- chromium(III) phosphide (space group I4_1md): SOGGA11 volume of the unit cell (Z = 4) 104.2 Å³
- B3 magnesium monosulfide: PBE+D3(BJ) volume of the unit cell (8 atoms) 177.8 Å³